Computed values

At the PBEsol+DMFT level, titanium incorporated on the tantalum sublattice (site 3 of 3) in Ta3WO6 (R3, No. 146) (on 1 of 12 sublattice sites) shows a largest long-lived d-shell local moment in the paramagnetic state of 0.333 μ_B and a max. d-shell μ_inst of 1.328 μ_B.
At the r2SCAN level, PtPd2Al (Fmmm, No. 69) shows an a of 7.562 Å, a unit cell dimension b of 7.721 Å, a c lattice constant of 8.037 Å, a ρ of 12.31 g/cm³, a nearest-neighbor distance averaged over all atoms of 2.561 Å and a shortest bond length from Pd to its first coordination sphere of 2.514 Å.
At the r2SCAN+U level, BaMo(PO4)2 (P-1) shows a B/G of 1.78, a speed of longitudinal sound waves of 5.31 km s⁻¹, a shear wave velocity of 3.01 km s⁻¹, a mean acoustic wave velocity of 3.35 km s⁻¹, a θ_D of 411 K and a minimum phonon thermal conductivity of 1.1 W m-1 K-1.
At the r2SCAN level, Ru(TeO3)2 (P21/c, No. 14) (T = 600 K) shows a frequency at which the normalised accumulated lattice thermal conductivity for 100 nm crystallites reaches 50% of 47 cm-1 and a frequency at which the normalised accumulated lattice thermal conductivity for 100 nm crystallites reaches 90% of 187 cm-1.
At the HSE06 level, monazite-type CaSeO4 shows a calculated energy gap of 5.85 eV.
According to r2SCAN+rVV10, Rb2Pa2NpSe6 (C2/m, No. 12) has a density of states effective mass for electrons of 1.8 m₀, a conduction band effective density of states N_c at 300 K of 6.2e+19 per cm³, an energy offset of the next same-spin conduction band of 0.10 eV, an effective mass of holes of 13 m₀, a hole DOS mass m_dh of 11 m₀ and an effective density of states for holes at T = 300 K of 8.7e+20 per cm³.
According to r2SCAN, TlAgBe2Cl6 (C2/c, No. 15) has a hull distance of 24 meV per atom, a cohesive energy of 3.39 eV/atom, a ρ of 3.89 g/cm³ and a formation energy with SOC of -1.333 eV/atom.
At the r2SCAN shifted to the HSE06 gap level, AgPbSF (P4/nmm, No. 129) shows a static index of refraction (electronic only) of 2.69, an ε_∞ of 7.21, a n at 589 nm of 3.01, a birefringence Δn at long wavelengths of 0.219, a double refraction for 589 nm light of 0.418 and a direct absorption onset at α = 1 μm⁻¹ of 2.63 eV.
According to HSE06, KGaTe2 (I4/mcm, No. 140) has a lowest q = 0 optical phonon frequency ν_opt (minus sign if imaginary) of 59.35 cm-1.
At the r2SCAN level, Sr2YAgS4 (P2/m, No. 10) shows a pressure derivative of the band gap of -58.4 meV/GPa, a calculated change in band gap per unit volumetric strain of 3.59 eV, a calculated direct band gap deformation potential ∂E_g,dir/∂ln V of 2.57 eV and a bulk modulus of elasticity of 61.5 GPa.
At the r2SCAN with HSE06 band edges level, an arsenic antisite on the hafnium site in HfAs2O7 (P21/c, No. 14) shows an E(-1/+1) - E_VBM of 3.30 eV and an E_CBM - E(-1/+1) of 2.95 eV.
At the MS1 level, Ta3TiRh4 (I4/mmm) shows a volume per atom of 15.3 Å³/atom.
At the r2SCAN shifted to the HSE06 gap level, CaWN3 (C2/m, No. 12) shows a n at 589 nm along the indicatrix axis 30° from the crystallographic c axis of 2.60, a refractive index n along [010] at λ = 589 nm of 2.65 and a 589 nm refractive index along an indicatrix axis inclined at 16° to a of 3.37.
According to r2SCAN, La2Ir5P3 (Ibam) has a La 5d partial density of states at the Fermi level per eV per La atom of 0.56, a La 4f partial density of states at the Fermi level per eV per La atom of 0.091, an Ir 5d partial density of states at the Fermi level per eV per Ir atom of 0.51 and a P 3p partial density of states at the Fermi level per eV per P atom of 0.34.
According to r2SCAN+rVV10, C10H22N2O4Zn (C2/c, No. 15) has a ΔE(VB1–VB2) of 0.00 eV.
According to PET-OMat-S (machine-learned potential), CrIr3 (Pm-3m, No. 221) has a lowest q = 0 optical phonon frequency ν_opt (minus sign if imaginary) of 112.8 cm-1.
At the r2SCAN level, RaY2PdO5 (P4/mbm, No. 127) shows a volume per atom of 14.2 Å³/atom.
At the HSE06 level, brezinaite (Cr3S4) (C2/m, No. 12) shows a m_e* (lightest direction) of 0.51 m₀, a density of states effective mass for electrons of 2.0 m₀, a conduction band effective density of states N_c at 300 K of 7.1e+19 per cm³, an effective mass of holes of 0.70 m₀, a minimum hole effective mass over all directions of 0.41 m₀ and a maximum hole effective mass over all directions of 1.3 m₀.
According to r2SCAN, In3As2 (P-3m1, No. 164) has a lowest q = 0 optical phonon frequency ν_opt (minus sign if imaginary) of 53.58 cm-1.
According to r2SCAN, Ca2Pt6ZnB (R-3m, No. 166) has an unscreened Drude plasma energy of 3.98 eV, a smallest principal value of unscreened ħω_p of 3.37 eV, an α_s (opaque sample) of 45 %, a daylight transmission at 10 nm thickness of 23 %, a width of the hyperbolic region of 0.00 eV and a mean interband ε″ (800–2500 nm) of 23.
According to WC, Cd4Te3Se (Cm, No. 8) (remark: doubtful: it includes the strain energy of another functional's geometry) has a formation energy of -0.40 eV/atom.
According to r2SCAN with HSE06 band edges, cobalt incorporated on the silicon sublattice in 8H-SiC (2b position, fractional coordinates 1/3, 2/3, 0.12) has an emission bandwidth at 300 K for hole capture by a center of charge 0 of 0.37 eV.
At the r2SCAN level, HfTa2C3 (Immm, No. 71) (remark: without LO-TO splitting) shows a highest Γ-point phonon frequency of 652 cm-1.
According to LDA, Sr2Zr2N5 (P4/mmm) has an electronic density of states near the Fermi level (within about 0.2 eV) of 0.532 states/eV per atom, a VRH shear modulus G of 37.77 GPa, an E_VRH of 103.1 GPa, an elastic constant C11 of 191.1 GPa, an elastic constant C12 of 112.5 GPa and an elastic constant C13 of 96.95 GPa.
At the r2SCAN level, KNaO (P4/nmm) (at 300 K) shows a third-order force as a percentage of the second-order force for classical thermal displacements of 22, a percent 4-phonon contribution to τ⁻¹ of heat-carrying phonons of 28 and a Wigner coherence term as a percentage of total κ_L of 15.
At the r2SCAN level, Zr2Mn3Al (P63/mmc, No. 194) shows a largest spin magnetic moment in an atom-centered sphere of 3.38 μ_B and a stabilization energy of the best altermagnetic state over the best competing magnetic state of -56 meV per magnetic atom.
According to Boltzmann equation in r2SCAN, MgZnO2 (R-3m, No. 166) (temperature: 300, grain: 20) has an average lattice thermal conductivity at 300 K from the Boltzmann transport equation with r2SCAN of 11.57 W m-1 K-1, a lowest directional κ_L at 300 K (r2SCAN, phonon BTE) of 10.03 W m-1 K-1, an anisotropy factor κ_lat(max)/κ_lat(min) at T = 300 K from the BTE with the r2SCAN meta-GGA of 1.23, a mean fractional phonon linewidth at T = 300 K from r²SCAN Boltzmann transport calculations of 2.76 %, a coherence fraction κ_C/(κ_P + κ_C) at 300 K from r2SCAN BTE calculations of 3.81 % and a direction-averaged κ_L (r2SCAN, 300 K, 20 nm grains) of 6.1 W m-1 K-1.
According to r2SCAN, BaPd4P2 (Cmmm) has a plasma frequency of 3.84 eV, an rms Fermi velocity ⟨v_F²⟩^(1/2) of 4.17 ×10⁵ m/s, a ρ_0 × λ of 14.9 ×10⁻¹⁶ Ω m², a smallest principal plasma frequency of 3.41 eV, a largest intraband plasma frequency of 4.38 eV and a figure of merit ρλ along the optimal transport axis of 11.0 ×10⁻¹⁶ Ω m².
According to r2SCAN+U, La2MgMoO6 (P-1, No. 2) (remark: without LO-TO splitting) has a highest Γ-point phonon frequency of 717 cm-1.
According to r2SCAN with HSE06 band edges, Be on B's site in LiBO2 (I-42d) (in the growth that favours it most) has an E_form at the VBM (q = +1) of 1.19 eV, an E_form at the VBM (q = 0) of 1.59 eV and an E_form at the VBM (q = -1) of 3.56 eV.
According to r2SCAN, Mg2TiIr5Si2 (P4/mbm, No. 127) has a plasma frequency of 4.09 eV, an rms Fermi velocity ⟨v_F²⟩^(1/2) of 6.39 ×10⁵ m/s, a ρ_0 × λ of 19.7 ×10⁻¹⁶ Ω m², a smallest principal plasma frequency of 1.69 eV, a largest intraband plasma frequency of 6.66 eV and a figure of merit ρλ along the optimal transport axis of 7.75 ×10⁻¹⁶ Ω m².
At the r2SCAN level, RbNa(BF4)2 (R-3m) shows a hull distance of 0.0 meV per atom, a cohesive energy of 4.99 eV/atom and a ρ of 3.05 g/cm³.